Simulation summary

r2SCAN+rVV10 with HSE06 band edges gives the point defect Si_Zn in stannite ZnCu2SiTe4 [I-42m] a N_unpaired (q = +2) of 0.00, a N_unpaired (q = +1) of 1 and a N_unpaired (q = 0) of 0.00.
r2SCAN+D4 gives In2NP [P3m1] (at p = 1.5 GPa) a volume per atom of 19.8 Å^3/atom.
r2SCAN gives MoMn3N4 [Amm2] a magnetization M of 0.00 Bohr magnetons per atom.
r2SCAN predicts that SnSc6Ge2Se3 [C2/m] has a Fermi-level DOS projected onto Sc 3d orbitals (per eV per Sc atom) of 0.28, a Fermi-level DOS projected onto Sn 5s orbitals (per eV per Sn atom) of 0.001, a Fermi-level DOS projected onto Sn 5p orbitals (per eV per Sn atom) of 0.30, a Fermi-level DOS projected onto Ge 4s orbitals (per eV per Ge atom) of 0.001, a Fermi-level DOS projected onto Ge 4p orbitals (per eV per Ge atom) of 0.13 and a Fermi-level DOS projected onto Se 4p orbitals (per eV per Se atom) of 0.041.
r2SCAN predicts that AlCu11La [C2/m] has an aluminum 3p occupation number per atom of 2.9 and a DOS-weighted average of E − EF over occupied Al 3p states of -3.59 eV.
r2SCAN predicts that Pt4Pd3Mn [C2/m] has a Fermi-level DOS projected onto Mn 3d orbitals (per eV per Mn atom) of 0.18, a Fermi-level DOS projected onto Pd 4d orbitals (per eV per Pd atom) of 1.58 and a Fermi-level DOS projected onto Pt 5d orbitals (per eV per Pt atom) of 1.35.
r2SCAN predicts that Al4CoLa2Ge2 [I4/mmm] has an interband contribution to ε2 at 0.5 eV of 14, an interband contribution to ε2 at 0.75 eV of 18, an interband contribution to ε2 at 1 eV of 23, an interband contribution to ε2 at 1.25 eV of 25, an interband contribution to ε2 at 1.5 eV of 20 and an interband contribution to ε2 at 2 eV of 16.
r2SCAN with HSE06 band edges predicts that the point defect Al_i in calcium monoaluminate [P2_1/m] has a ZPL energy for electron capture by the +3 charge state of 3.72 eV, a relaxation energy E_rel (electron capture, initial charge +3) of 1.69 eV, a ⟨ħω⟩ (e⁻ capture, initial q = +3) of 63 meV, a Huang–Rhys factor (lower bound) for electron capture in the +3 charge state of 26.8, a classical CC-diagram barrier to nonradiative electron trapping by a defect of charge +3 of 0.61 eV and a photoluminescence peak energy for radiative recombination of a conduction-band electron with the defect in charge state +3 of 2.03 eV.